Ta$_{2}$Rh$_{2}$InSb (I$\bar{4}$2d) was studied in HSE06 + SOC, where its S (undoped, 900 K) equals -199 μV/K.